DFT results

Within r²SCAN, Y₂Ir₂Zn in #15 is found to have an energy above hull (E_hull) of 23 meV per atom, an atomisation energy per atom of 5.61 eV per atom, a DOS(E_F) of 0.38 per eV per atom, a bare electronic specific heat coefficient γ of 4.45 mJ/(mol K²), a D_calc of 10.32 g cm⁻³ and a formation enthalpy with spin-orbit coupling of -0.808 eV per atom.
Within r²SCAN, Rb₃Na₂AgF₉ in #12 is found to have an energy above hull (E_hull) of 22 meV per atom, an atomisation energy per atom of 3.37 eV per atom, a DOS(E_F) of 0.58 per eV per atom, a bare electronic specific heat coefficient γ of 20.4 mJ/(mol K²) and a D_calc of 3.97 g cm⁻³.
Within r²SCAN, ZrNbAl6 in P4/mmm is found to have an energy above hull (E_hull) of 22 meV per atom, an atomisation energy per atom of 4.69 eV per atom, a DOS(E_F) of 0.22 per eV per atom, a bare electronic specific heat coefficient γ of 4.08 mJ/(mol K²) and a D_calc of 4.33 g cm⁻³.
Within r²SCAN, MgAg₃Zn₃ in #176 is found to have an energy above hull (E_hull) of 18 meV per atom, an atomisation energy per atom of 2.19 eV per atom, a DOS(E_F) of 0.26 per eV per atom, a bare electronic specific heat coefficient γ of 4.20 mJ/(mol K²) and a D_calc of 8.09 g cm⁻³.
Within r²SCAN, NbNiRh in #38 is found to have an energy above hull (E_hull) of 41 meV per atom, an atomisation energy per atom of 5.87 eV per atom, a DOS(E_F) of 0.52 per eV per atom, a bare electronic specific heat coefficient γ of 3.69 mJ/(mol K²) and a D_calc of 10.04 g cm⁻³.
Within r²SCAN, Hf₂Cu₂Sn in #65 is found to have an energy above hull (E_hull) of 52 meV per atom, an atomisation energy per atom of 5.02 eV per atom, a DOS(E_F) of 0.72 per eV per atom, a bare electronic specific heat coefficient γ of 8.50 mJ/(mol K²), a D_calc of 11.42 g cm⁻³ and a formation enthalpy with spin-orbit coupling of -0.262 eV per atom.
Within r²SCAN, TiNiZnIn in #216 is found to have an energy above hull (E_hull) of 100 meV per atom, an atomisation energy per atom of 3.53 eV per atom, a DOS(E_F) of 0.49 per eV per atom, a bare electronic specific heat coefficient γ of 4.60 mJ/(mol K²) and a D_calc of 7.93 g cm⁻³.
Zr₃Ti₃Ge₂Si in #189 was studied in r²SCAN, where its energy above hull (E_hull) equals 0.0 meV per atom, its atomisation energy per atom equals 5.69 eV per atom, its DOS(E_F) equals 0.53 per eV per atom, its bare electronic specific heat coefficient γ equals 11.34 mJ/(mol K²) and its D_calc equals 6.07 g cm⁻³.
Sc₆Sb₂P in #189 was studied in r²SCAN, where its energy above hull (E_hull) equals 27 meV per atom, its atomisation energy per atom equals 4.60 eV per atom, its DOS(E_F) equals 0.71 per eV per atom, its bare electronic specific heat coefficient γ equals 15.03 mJ/(mol K²), its D_calc equals 4.66 g cm⁻³ and its formation enthalpy with spin-orbit coupling equals -0.976 eV per atom.
Ta4Cr2C3As3 in C2/c was studied in r²SCAN, where its energy above hull (E_hull) equals 116 meV per atom, its atomisation energy per atom equals 6.33 eV per atom, its DOS(E_F) equals 0.33 per eV per atom, its bare electronic specific heat coefficient γ equals 9.2 mJ/(mol K²), its D_calc equals 11.11 g cm⁻³ and its formation enthalpy with spin-orbit coupling equals -0.469 eV per atom.
Hf₃Zr₃FeTe₂ in #189 was studied in r²SCAN, where its energy above hull (E_hull) equals 5 meV per atom, its atomisation energy per atom equals 5.56 eV per atom, its DOS(E_F) equals 0.57 per eV per atom, its bare electronic specific heat coefficient γ equals 12.06 mJ/(mol K²), its D_calc equals 9.88 g cm⁻³ and its formation enthalpy with spin-orbit coupling equals -0.520 eV per atom.
Within r²SCAN, SrMg₅Zn₂ in #71 is found to have an energy above hull (E_hull) of 0.0 meV per atom, an atomisation energy per atom of 1.79 eV per atom, a DOS(E_F) of 0.44 per eV per atom, a bare electronic specific heat coefficient γ of 8.40 mJ/(mol K²) and a D_calc of 2.97 g cm⁻³.
SrAg2Al2 in I4/mmm was studied in r²SCAN, where its energy above hull (E_hull) equals 58 meV per atom, its atomisation energy per atom equals 3.18 eV per atom, its DOS(E_F) equals 0.48 per eV per atom, its bare electronic specific heat coefficient γ equals 5.70 mJ/(mol K²) and its D_calc equals 5.32 g cm⁻³.
Within r²SCAN, Mn₅Ru₆Si in #71 is found to have an energy above hull (E_hull) of 4 meV per atom, an atomisation energy per atom of 5.15 eV per atom, a DOS(E_F) of 0.58 per eV per atom, a bare electronic specific heat coefficient γ of 16.6 mJ/(mol K²) and a D_calc of 9.54 g cm⁻³.
Within r²SCAN, SrAu9Bi2 in R-3m is found to have an energy above hull (E_hull) of 16 meV per atom, an atomisation energy per atom of 3.33 eV per atom, a DOS(E_F) of 0.36 per eV per atom, a bare electronic specific heat coefficient γ of 10.2 mJ/(mol K²), a D_calc of 14.69 g cm⁻³ and a formation enthalpy with spin-orbit coupling of -0.216 eV per atom.
Within r²SCAN, La6AgAu3 in P21/m is found to have an energy above hull (E_hull) of 38 meV per atom, an atomisation energy per atom of 4.25 eV per atom, a DOS(E_F) of 0.83 per eV per atom, a bare electronic specific heat coefficient γ of 19.7 mJ/(mol K²), a D_calc of 8.59 g cm⁻³ and a formation enthalpy with spin-orbit coupling of -0.594 eV per atom.